Within DFT (PBEsol), Gd2S3-type yttrium oxide is found to have an energy relative to the Ia-3 structure of 89.53 meV/atom.